DFT results

Within r²SCAN, lithium platinum antimonide (Li5Pt3Sb4) in P-43m, No. 215 is found to have a volume of the unit cell (12 atoms) of 237.4 Å³ and a volume per atom of 19.78 Å³.
Li2CdSiTe4 in I-42m, No. 121 was studied in PBEsol+D3, where its volume of the unit cell (Z = 2) equals 466.1 Å³ and its volume per atom equals 29.13 Å³.